- Co1 Ge2 Ni3 Si2 (Pm, no. 6): PBEsol volume of the unit cell (Z = 1) 98.67 Å³, volume per atom 12.33 Å³